Calculated properties

At the r²SCAN with HSE06 band edges level, a TiNi2Ga contact on diamond(111) (remark: this method failed its lab check) shows an n-SBH of 4.14 eV and a p-SBH of 1.15 eV. According to r²SCAN with HSE06 band edges, a LuSi contact on InAlAs2(001) (remark: this method failed its lab check) has an n-SBH of 0.19 eV and a p-SBH of 1.17 eV. According to r²SCAN with HSE06 band edges, a VNi3 contact on Ge(111) (remark: this method failed its lab check) has an n-SBH of 0.63 eV and a p-SBH of 0.02 eV. At the r²SCAN with HSE06 band edges level, a Zr contact on BeTe(001) (remark: this method failed a lab check: a barrier's change between two contacts on one III–V crystal; this method failed a lab check: a barrier's change between two nitrides or other such compounds on Si or Ge) shows an n-SBH of 1.89 eV and a p-SBH of 0.522 eV. According to r²SCAN+rVV10 with HSE06 band edges, P63/mmc Re(0001) on P21/m HfSe3(001) (remark: this method failed a lab check: a barrier's change between two metals on one substrate) has an n-SBH of 0.01 eV and a p-SBH of 0.82 eV. At the r²SCAN+rVV10 with HSE06 band edges level, Cmcm NiB(111) on P42/mnm SnO2(100), fit 2 (remark: this method failed a lab check: a barrier's change between two metals on one substrate) shows an n-SBH of -0.120 eV and a p-SBH of 2.97 eV. According to r²SCAN+rVV10 with HSE06 band edges, a film of Ir(110) (Fm-3m) on BaAu2O4(112) (I4_1/a) (remark: this method failed a lab check: a barrier's change between two metals on one substrate) has an n-SBH of 1.47 eV and a p-SBH of 1.53 eV. According to r²SCAN+rVV10 with HSE06 band edges, P63/mmc MnAs(10-10) on P-4m2 AlInP2(001) [zincblende (100)] (remark: this method failed a lab check: a barrier's change between two metals on one substrate) has an n-SBH of 1.19 eV and a p-SBH of 0.997 eV.